First-principles data

crystal	symmetry	functional	remark	total spin moment [μB per formula unit]
Ba$_{3}$PbO	P6$_{3}$/mmc	r2SCAN	-	0.00
NiGa$_{7}$(BF$_{4}$)$_{8}$	P1	r2SCAN	the magnetic order is undecided	1.00
CsRbMnF5	Pmmm	r2SCAN+U	-	0.00
EuAl2GaSi	I4mm	LDA+U	another spin order may be lower	7.11
cubic ThCs2F6	Fm-3m, #225	r2SCAN+rVV10	-	0.00
CaMnO$_{3}$	R$\bar{3}$c	r2SCAN	-	0.00
CuZnGaSe$_{3}$	C222$_{1}$	r2SCAN+rVV10	-	0.00
BiRhS	P2$_{1}$3	r2SCAN+rVV10	-	0.00
BeAl$_{2}$SiN$_{4}$	I$\bar{4}$2m	HSE06	-	0.00
MnRuNiGa	I$\bar{4}$m2	SCAN+rVV10	another spin order may be lower	4.11
Ca$_{3}$Ru$_{2}$O$_{7}$	I4/mmm	optB88-vdW	-	3.90
MnRh2Al	Fm-3m	r2SCAN	other calculations of this phase find no net moment	4.34
Pd$_{2}$FePt$_{3}$Co$_{2}$Ni$_{2}$	I4mm	PBEsol	another spin order may be lower	9.02
HfVS$_{4}$	P2/m	PBE	-	1.00
Fe$_{2}$CoPd$_{2}$Ni	P4mm	PBEsol+SOC	another spin order may be lower	8.93
C$_{26}$H$_{30}$N$_{2}$NiO$_{4}$P$_{2}$S$_{4}$	P$\bar{1}$	r2SCAN+rVV10	-	2.00